Simulation summary

At the r2SCAN level, tetragonal Zr₂FeRh [P4/mmm] shows an unscreened Drude plasma frequency ħω_p of 4.54 eV, a smallest eigenvalue of the unscreened plasma frequency tensor of 4.20 eV, a ħω of the lowest plasmon of 12.39 eV, an α_s (opaque sample) of 42 %, a VLT (10 nm film) of 25 % and a width of the hyperbolic frequency range of 0.00 eV.